{"compound": "Al2B2N3P", "space_group": "P3m1", "method": "PBE+D3(BJ)", "unit-cell volume (Z = 2) [Å³]": 206.1}
{"compound": "CdMgSeTe", "space_group": "R3m", "method": "PBEsol+D3(BJ)", "unit cell volume (hexagonal axes) [Å³]": 349.5, "number of formula units Z": 3}